According to PBEsol+DMFT, Ni₃Zn₃Ga₂ in Pmmm, orthorhombic has a largest long-lived d-shell local moment in the paramagnetic state of 0.063 μB, a largest instantaneous d-shell moment m_inst of 0.941 μB and a quasiparticle mass renormalisation of 1.203.
At the PBEsol+DMFT level, Sc₂FeRu₃C₂P₂ in Cm, monoclinic ((100) in-plane biaxial strain of -0.8%) shows a largest long-lived d-shell local moment in the paramagnetic state of 0.189 μB, a largest instantaneous d-shell moment m_inst of 1.709 μB and a quasiparticle mass renormalisation of 1.149.
According to PBEsol+DMFT, Ta₄CrFe₃ in I4/mmm, tetragonal has a largest long-lived d-shell local moment in the paramagnetic state of 0.771 μB, a largest instantaneous d-shell moment m_inst of 1.817 μB and a quasiparticle mass renormalisation of 1.797.
According to PBEsol+DMFT, Co substituting for Cu in Cu2ZnGaTe4 in I-42m (1 in 8) has a largest long-lived d-shell local moment in the paramagnetic state of 1.899 μB and a largest instantaneous d-shell moment m_inst of 1.999 μB.
At the PBEsol+DMFT level, TaTi₃CN in Imm2, orthorhombic shows a largest long-lived d-shell local moment in the paramagnetic state of 0.084 μB, a largest instantaneous d-shell moment m_inst of 1.569 μB and a quasiparticle mass renormalisation of 1.149.
According to PBEsol+DMFT, LaMnAsO₆ in P312, trigonal (same cell size and shape as LaMnSbO₆) has a largest long-lived d-shell local moment in the paramagnetic state of 3.014 μB and a largest instantaneous d-shell moment m_inst of 3.213 μB.
At the PBEsol+DMFT level, NbOF₂ in P4/mmm, tetragonal shows a largest long-lived d-shell local moment in the paramagnetic state of 0.871 μB, a largest instantaneous d-shell moment m_inst of 1.461 μB and a quasiparticle mass renormalisation of 5.181.
At the PBEsol+DMFT level, LaFe₄Al₈ in I4/mmm, tetragonal ((001) in-plane biaxial strain of -2.25%) shows a largest long-lived d-shell local moment in the paramagnetic state of 0.970 μB, a largest instantaneous d-shell moment m_inst of 1.910 μB and a quasiparticle mass renormalisation of 2.455.
According to PBEsol+DMFT, NiPtTe₁₀ in C2/m, monoclinic ((001) biaxial strain, ε∥ = +2%, ε⊥ = 0) has a largest long-lived d-shell local moment in the paramagnetic state of 0.116 μB, a largest instantaneous d-shell moment m_inst of 1.026 μB and a quasiparticle mass renormalisation of 1.068.
According to PBEsol+DMFT, substitutional sulfur on the fluorine site (S(F)) (next to 2 Ni and 1 Zn) in SrNi₂ZnF₈ in Cmmm, orthorhombic (substituted fraction x = 1/32) has a largest long-lived d-shell local moment in the paramagnetic state of 1.940 μB and a largest instantaneous d-shell moment m_inst of 1.956 μB.
According to PBEsol+DMFT, Ca₂RuBiO₆ in Fm3̄m, cubic has a largest long-lived d-shell local moment in the paramagnetic state of 2.501 μB and a largest instantaneous d-shell moment m_inst of 2.796 μB.
At the PBEsol+DMFT level, IrNi₅ in C2/m, monoclinic (+0.8% strain applied along the [001] axis) shows a largest long-lived d-shell local moment in the paramagnetic state of 0.265 μB, a largest instantaneous d-shell moment m_inst of 1.057 μB and a quasiparticle mass renormalisation of 1.683.
At the PBEsol+DMFT level, V₂CrRh₅ in Amm2, orthorhombic (Amm2 configuration, 50% heteroatomic pairs) shows a largest long-lived d-shell local moment in the paramagnetic state of 0.986 μB, a largest instantaneous d-shell moment m_inst of 2.380 μB and a quasiparticle mass renormalisation of 1.522.
At the PBEsol+DMFT level, CrCo₃ in I4/mmm, tetragonal shows a largest long-lived d-shell local moment in the paramagnetic state of 0.476 μB, a largest instantaneous d-shell moment m_inst of 2.066 μB and a quasiparticle mass renormalisation of 1.644.
At the PBEsol+DMFT level, Hf₂ZrTa₃Ti₆ in Cmmm, orthorhombic shows a largest long-lived d-shell local moment in the paramagnetic state of 0.234 μB, a largest instantaneous d-shell moment m_inst of 1.642 μB and a quasiparticle mass renormalisation of 1.137.
At the PBEsol+DMFT level, T′-La₂PdO₄ shows a largest long-lived d-shell local moment in the paramagnetic state of 0.046 μB, a largest instantaneous d-shell moment m_inst of 0.848 μB and a quasiparticle mass renormalisation of 1.102.
At the PBEsol+DMFT level, a LaCoPO(100) slab in P4/nmm, tetragonal (7.8 Å slab) shows a largest long-lived d-shell local moment in the paramagnetic state of 0.191 μB, a largest instantaneous d-shell moment m_inst of 1.393 μB and a quasiparticle mass renormalisation of 1.280.
At the PBEsol+DMFT level, MoS₂ in R3̄m, rhombohedral shows a largest long-lived d-shell local moment in the paramagnetic state of 0.107 μB, a largest instantaneous d-shell moment m_inst of 1.778 μB and a quasiparticle mass renormalisation of 1.099.
At the PBEsol+DMFT level, LaNiAs₂ in P4/nmm, tetragonal ((001) in-plane biaxial strain of +1%) shows a largest long-lived d-shell local moment in the paramagnetic state of 0.097 μB, a largest instantaneous d-shell moment m_inst of 1.005 μB and a quasiparticle mass renormalisation of 1.209.
At the PBEsol+DMFT level, CoNiFe6 in Cmmm (+6.75% shear strain between [010] and [100]) shows a largest long-lived d-shell local moment in the paramagnetic state of 2.066 μB and a largest instantaneous d-shell moment m_inst of 2.493 μB.
At the PBEsol+DMFT level, Nb₅Si₃ in I4/mcm, tetragonal (under 4 GPa) shows a largest long-lived d-shell local moment in the paramagnetic state of 0.070 μB, a largest instantaneous d-shell moment m_inst of 1.721 μB and a quasiparticle mass renormalisation of 1.092.
At the PBEsol+DMFT level, BaRu₂C₂ in I4/mmm, tetragonal shows a largest long-lived d-shell local moment in the paramagnetic state of 0.063 μB, a largest instantaneous d-shell moment m_inst of 1.503 μB and a quasiparticle mass renormalisation of 1.086.
At the PBEsol+DMFT level, NiZnAs in F4̄3m, cubic shows a largest long-lived d-shell local moment in the paramagnetic state of 0.053 μB, a largest instantaneous d-shell moment m_inst of 0.945 μB and a quasiparticle mass renormalisation of 1.158.
According to PBEsol+DMFT, Rh2AlIn in Fm-3m (1 + 1 superlattice) has a largest long-lived d-shell local moment in the paramagnetic state of 0.065 μB, a largest instantaneous d-shell moment m_inst of 1.131 μB and a quasiparticle mass renormalisation of 1.110.